Calculated properties

tetragonal AlScLa₂O₆ in P4/mmm was studied in MACE-MPA-0 (machine-learned potential), where its unit cell volume (Z = 1) equals 122.9 Å³.

epsilon-SnCu₃ in Pmmn was studied in PBEsol, where its unit cell volume equals 110.8 Å³, its number of formula units Z equals 2 and its volume per atom equals 13.85 Å³.

Within PBE, tetragonal Sn₄Pt₄YLa in P4mm is found to have a volume of the conventional unit cell of 232.1 Å³ and a number of formula units Z of 1.

Zr2Co2In in P4/mbm was studied in r2SCAN, where its unit-cell volume (10 atoms) equals 174.1 Å³ and its volume per atom equals 17.41 Å³.

Within HSE06, orthorhombic In₂O₃ in Cmc2₁ is found to have a unit cell volume of 391.4 Å³ and a number of atoms in the cell of 20.

monoclinic MoTiN in C2 was studied in PBE, where its cell volume V equals 292.2 Å³ and its number of formula units Z equals 8.

Within r²SCAN+rVV10, monoclinic BiAg₂TeI₃ in Pm is found to have a conventional cell volume (Z = 1) of 243.7 Å³ and a volume per atom of 34.82 Å³.

Within PBEsol, Sc3TaO7 in C2221 is found to have a unit cell volume of 508.5 Å³, a number of formula units Z of 4 and a volume per atom of 11.56 Å³.